{"formula": "LaY6LuSi8", "sg": "Cm", "xc": "r²SCAN", "ρ [g/cm^3]": 5.021, "mean nearest-neighbor separation [Å]": 2.714, "cell parameter a [Å]": 8.619, "lattice parameter b [Å]": 12.64, "lattice constant c [Å]": 6.860, "lattice parameter β (conventional cell) [deg]": 108.4}
{"formula": "α-NiMoO4(110) surface", "case": "2 O termination above NiO", "xc": "r²SCAN+U", "outward relaxation of surface O atoms relative to the slab center [Å]": 0.02}